DFT results

Task: estimate the DFT (r2SCAN) result for cubic CaHf$_{3}$N$_{4}$ (Pm-3m, No. 221).
Answer: magnetic moment 0.00 μB/formula unit

Q: What does r2SCAN+rVV10 give for monoclinic BaSn$_{2}$S$_{3}$ (Cm, No. 8)?
A: The total magnetic moment per formula unit is 0.00 μB.

Q: What does DFT (r2SCAN) give for cubic NaSrMnH$_{6}$ (F-43m, No. 216)?
A: The total magnetic moment is 0.00 μB per formula unit.

Task: estimate the DFT (PBEsol) result for NbV2SnO8 (Immm) (remark: another spin order may be lower).
Answer: magnetic moment 2.99 μB/formula unit

Task: estimate the DFT (r2SCAN) result for tetragonal BaAg$_{2}$Ge$_{2}$ (I4/mmm, No. 139).
Answer: total magnetic moment 0.00 μB/formula unit

Q: What does r2SCANh give for monoclinic TiPoO$_{4}$ (P2$_{1}$, No. 4)?
A: The total spin moment is 0.00 μB per formula unit.

Q: What does r2SCAN+rVV10 give for TlMg2AlTe4 (I-42m)?
A: The total magnetic moment is 0.00 μB per formula unit.

Q: What does DFT (r2SCAN) give for triclinic K$_{24}$Ag$_{7}$FeF$_{48}$ (P-1, No. 2) (remark: the magnetic order is undecided)?
A: The total magnetic moment per formula unit is 9.00 μB.

Q: What does DFT (PBE) give for hexagonal Zr$_{6}$RuTe$_{2}$ (P-62m, No. 189)?
A: The net magnetic moment is 0.00 μB per formula unit.

Q: What does r2SCAN+rVV10 give for monoclinic Cs$_{2}$Ca$_{2}$BiSb (P2$_{1}$/m, No. 11)?
A: The magnetic moment per formula unit is 0.00 μB.

Task: estimate the DFT (r2SCAN) result for hexagonal CaF$_{2}$ (P-62m, No. 189).
Answer: magnetic moment 0.00 μB per formula unit

Q: What does DFT (r2SCAN) give for Rb2SrTi2O6 (I4/mmm)?
A: The magnetic moment is 0.00 μB per formula unit.